MgAu5 [C2/m, monoclinic] was studied in r2SCAN meta-GGA, where its volume equals 17.4 Å³ per atom. the Ba2TiO4(10-1)/LiB3O5(100) interface was studied in r2SCAN+rVV10 with HSE06 band edges, where its valence band discontinuity ΔE_v (positive if higher in Ba2TiO4) equals 1.13 eV and its conduction band discontinuity ΔE_c (positive if higher in Ba2TiO4) equals -1.52 eV. Within r2SCAN meta-GGA, Pd3Se2 [R32, rhombohedral] is found to have a length of lattice vector a of 6.457 Å, a lattice constant c of 7.852 Å, a density of 8.384 g/cm^3 and an average nearest-neighbor distance ⟨d_NN⟩ of 2.544 Å. Within r2SCAN meta-GGA, the (331) surface of NaAu [Fm-3m] is found to have an E_surf of 0.05 J/m2. Sc5Te4 [I4/m, tetragonal] (no spin) was studied in r2SCAN+rVV10, where its volume equals 26.9 Å³ per atom. Within r2SCAN with spin–orbit coupling, Rb2C6O4Br2·2H2O [P21/c, monoclinic] (remark: The undoped crystal's own electrons and holes change the coefficient by 10 μV/K or more up to 10¹⁸ per cm³ at 900 K, and the second set's often at heavier doping and lower temperature too. Those values hang on the gap, and on giving electrons and holes the same relaxation time. r2SCAN usually makes a gap too narrow. HSE06 gives these bands a gap of 2.29 eV) is found to have an undoped electrical conductivity over relaxation time along the best-conducting direction at 900 K of 0.0013 ×10¹⁸ per Ω m s and a second-highest principal conductivity over scattering time at 900 K without doping of 0.00070 ×10¹⁸ per Ω m s. The H_i defect in K2MgH4 [I4/mmm, tetragonal] was studied in HSE06 hybrid DFT, where its E(−/+) - E_VBM equals 2.82 eV and its E_CBM - E(−/+) equals 1.69 eV. Ca3Pd4Si2 [C2/m, monoclinic] was studied in r2SCAN meta-GGA, where its real relative permittivity (n² − k²) at 633 nm equals -6.8 and its dielectric loss factor ε″ at 633 nm wavelength equals 9.2. Within r2SCAN+U, fergusonite cerium niobate is found to have a Nb–O nearest-neighbor distance of 1.85 Å and a Ce–O nearest-neighbor distance of 2.43 Å. Within BLYP, CoNiAu2Sn8 [I4/mmm, tetragonal] (remark: doubtful) is found to have a NiAuSn4–CoAuSn4 mixing energy (P4/mmm endmembers as reference) of -0.086 meV/atom. Within r2SCAN meta-GGA, orthorhombic silver niobate [Pbcm, orthorhombic] is found to have an electron effective mass along the c axis of 0.39 m0, an electron mass parallel to the b-axis of 0.86 m0 and an electron effective mass along a of 1.1 m0. The V_Ge^{0} defect (next to 1 Si and 3 Sn) in SnGe3Si [P1, triclinic] (30-atom cell) was studied in r2SCAN meta-GGA, where its density of states within about 0.4 eV of the Fermi energy equals 0.166 states/eV per atom. Within HSE06 hybrid DFT, LiLaMg2Ge2 [P-3m1] is found to have a theoretical band gap E_g of 0.00 eV. Within r2SCAN meta-GGA, Y3Cu2Ga [P-3m1, trigonal] (remark: metallic, and in good metals electrons carry most of the heat) is found to have a Pugh ratio (K/G) of 2.04, a v_l of 4.52 km/s, a S-wave velocity V_S of 2.46 km/s, a Debye sound velocity v_D of 2.74 km/s, a θ_D of 293 K and a κ_min of 0.68 W/m-K. Within r2SCAN with spin–orbit coupling, CsNa2BSeS2 [Pmmn, orthorhombic] is found to have a spin-splitting energy ΔE (VB) of 0.00 meV, a spin-splitting coefficient α_VB of 0.00 eV Å, an energy separation of the spin-split conduction bands of 0.00 meV and a spin-splitting coefficient α_CB of 0.00 eV Å. Within r2SCAN with spin–orbit coupling, cesium hexachlorogermanate (Cs2GeCl6) [Fm-3m, cubic] is found to have a valence-band spin-orbit splitting Δ_SO of 0.069 eV, a spin-splitting energy ΔE (VB) of 0.00 meV, a spin-splitting coefficient α_VB of 0.00 eV Å, an energy separation of the spin-split conduction bands of 0.00 meV and a spin-splitting coefficient α_CB of 0.00 eV Å. Within r2SCAN+rVV10 with HSE06 band edges, the V_H defect in prilocaine (C13H20N2O) [P-1, triclinic] (site 2i at 0.09 0.23 0.51) is found to have a zero-phonon line for hole capture in charge state -1 of 3.91 eV, a d_FC (hole capture, initial charge state -1) of 0.57 eV, an avg. phonon energy (h⁺ capture at q = -1) of 117 meV, a classical barrier ΔE_b for non-radiative hole capture in the -1 charge state of 4.85 eV, a photoluminescence peak energy for radiative recombination of a valence-band hole with the defect in charge state -1 of 3.33 eV and a full width at half maximum of the emission band at 300 K for hole capture at charge -1 of 0.61 eV. Within HSE06 with spin–orbit coupling, the junction between InGaAs (56.25% In) and In0.75Al0.25As0.625P0.375, pseudomorphic on InP(001) is found to have a conduction band discontinuity ΔE_c (positive if higher in In0.75Al0.25As0.625P0.375) of 0.368 eV, a valence band discontinuity ΔE_v (positive if higher in In0.5625Ga0.4375As) of 0.266 eV, a theoretical energy gap of In0.5625Ga0.4375As of 0.601 eV and a theoretical energy gap of In0.75Al0.25As0.625P0.375 of 1.23 eV. Conduction-band electrons in Sr3MgSb2O9 [P-3m1, trigonal] was studied in r2SCAN with spin–orbit coupling, where its thermoelectric power (TEP) at 300 K with doping of 1e+18 per cubic centimetre equals -340 μV K⁻¹, its thermoelectric power (TEP) at 300 K with doping of 1e+19 per cubic centimetre equals -157 μV K⁻¹ and its thermoelectric power (TEP) at 300 K with doping of 1e+20 per cubic centimetre equals -44 μV K⁻¹. Within r2SCAN meta-GGA, Ti2PtP2 [P63/mmc, hexagonal] is found to have a worst-axis ρ_0λ of 28.7 ×10⁻¹⁶ Ω m². Nb6FeNi [I4/mmm] was studied in r2SCAN meta-GGA, where its Nb–Fe nearest-neighbor distance equals 2.73 Å, its Nb–Ni nearest-neighbor distance equals 2.73 Å and its shortest Nb–Nb distance equals 2.80 Å. Within r2SCAN meta-GGA, MgPb3S2Se2 [Pmm2] is found to have a softest optical mode frequency at q = 0 (negative if unstable) of -52.80 1/cm. Within r2SCAN+rVV10, TiNbNi2Zn2 [P-3m1, trigonal] (+2% uniaxial strain along [1-100]) is found to have a volume of 13.3 Å³ per atom. hexagonal YSi2(10-10) deposited on AlGaAs2(100) [zincblende (110)], fit 3 was studied in r2SCAN+rVV10 (remark: this method failed a lab check: work of separation), where its interfacial work of separation equals 0.994 J/m2.